Simulation summary

Within HSE06, p-type carriers in wakefieldite-(Nd) (NdVO4) is found to have a Seebeck coefficient at 600 K (doping 1e+18 per cm³) of 854 μV/K, a Seebeck coefficient at 600 K (doping 1e+19 per cm³) of 656 μV/K, a Seebeck coefficient at 600 K (doping 1e+20 per cm³) of 458 μV/K and a Seebeck coefficient at 600 K (doping 1e+21 per cm³) of 262 μV/K.